First-principles data

| crystal | space group | functional | result |
|---|---|---|---|
| Cu2CdSiSe3Te | Cm, No. 8 | PET-OMat-S (machine-learned potential) | unit cell volume (16 atoms) 390.2 Å³ |
| CdZnSn2Sb4 | I-4, No. 82 | r2SCAN | cell volume V 532.2 Å³; number of formula units Z 2 |
| TaSe2 | P6_3/mmc, No. 194 | SCAN+rVV10 | unit cell volume 144.5 Å³; number of atoms in the cell 6 |
| Ca4PrTb3Al4Te16 | P-1, No. 2 | r2SCAN+rVV10 | unit-cell volume (Z = 1) 989.2 Å³ |
| YCu3O3 | P2/c, No. 13 | r2SCAN | volume of the conventional unit cell 190.0 Å³; number of atoms in the cell 14 |
| Pb8Bi4IBr3 | R-3m, No. 166 | r2SCAN | unit-cell volume (hexagonal axes) 1714 Å³; number of atoms in the cell 48 |
| Ti2AgAl3 | Cmmm, No. 65 | HISS | unit-cell volume 191.3 Å³; number of atoms in the cell 12 |
| hexagonal WSi2 | - | PBE | conventional cell volume (9 atoms) 122.6 Å³; volume per atom 13.62 Å³ |
| HfMnAu6 | C2/m, No. 12 | HSEsol | cell volume 273.8 Å³; number of atoms in the cell 16 |
| Sr4CoN3 | P4_2/mmc, No. 131 | r2SCAN | cell volume 1398 Å³; number of formula units Z 8 |
| NaAlS2 | Pmc2_1, No. 26 | HSEsol | volume of the unit cell 181.6 Å³; number of atoms in the cell 8; volume per atom 22.70 Å³ |
| VAl2W3 | P4/mmm | r2SCAN | unit cell volume 89.51 Å³; number of formula units Z 1 |
| Ni4B3 | Pnma | B3LYP | volume of the conventional unit cell (28 atoms) 236.9 Å³ |
| Ga3SiCN3 | P3m1, No. 156 | r2SCAN+rVV10 | conventional cell volume 88.00 Å³; number of formula units Z 1 |
| Sb3As | R-3m, No. 166 | r2SCAN+rVV10 | volume of the conventional unit cell (hexagonal axes, 24 atoms) 697.3 Å³ |
| Li2ZnGeO4 | Pmn21 | PBEsol | volume of the conventional unit cell (16 atoms) 171.7 Å³ |
| MoRu5 | Cm | r2SCAN | cell volume 165.8 Å³; number of formula units Z 2 |
| orthorhombic MnSb2S4 | - | r2SCAN+rVV10 | volume of the conventional unit cell 625.0 Å³; number of formula units Z 4; volume per atom 22.32 Å³ |
| Cs3C8 | R-3m, No. 166 | r2SCAN+rVV10 | cell volume V (hexagonal axes) 1968 Å³; number of formula units Z 6; volume per atom 29.82 Å³ |
| Pd2Cu7Sn3 | Imm2 | PET-OMat-S (machine-learned potential) | unit cell volume 357.7 Å³; number of formula units Z 2 |
| BaAcGe3 | I-42d, No. 122 | r2SCAN | unit cell volume 1220 Å³; number of atoms in the cell 40 |
| LuMg3 | Fm-3m, No. 225 | r2SCAN | unit-cell volume 378.1 Å³; number of formula units Z 4 |
| tetragonal BaWO4 | - | PET-OMat-S (machine-learned potential) | unit cell volume 424.3 Å³; number of atoms in the cell 24 |
| Zr3TiCo4Ni4Zn4 | I-42m, No. 121 | PBEsol | cell volume V 416.5 Å³; number of formula units Z 2; volume per atom 13.02 Å³ |
| K2ZnO2 | Ibam, No. 72 | r2SCAN+rVV10 | cell volume V (20 atoms) 327.8 Å³ |
| B2 MgLa | Pm-3m | r2SCAN | unit cell volume 62.91 Å³; number of formula units Z 1 |
| Y3Ru2Au | P4/mmm, No. 123 | HSE06 | unit cell volume 123.8 Å³; number of formula units Z 1; volume per atom 20.63 Å³ |
| MgTiRhGa | F-43m | PBEsol | unit-cell volume (16 atoms) 235.8 Å³; volume per atom 14.74 Å³ |
| LaSbO4 | P2_1/c, No. 14 | r2SCAN | unit-cell volume (24 atoms) 355.9 Å³; volume per atom 14.83 Å³ |
| Au3Ni4In2 | C2/m, No. 12 | PBEsol | conventional cell volume 262.1 Å³; number of atoms in the cell 18 |
| V2CrTe6 | C2/m, No. 12 | r2SCAN+rVV10 | unit-cell volume (Z = 2) 470.4 Å³ |
| Ti3MoIr2 | Cmmm, No. 65 | r2SCAN | volume of the unit cell 179.5 Å³; number of formula units Z 2; volume per atom 14.96 Å³ |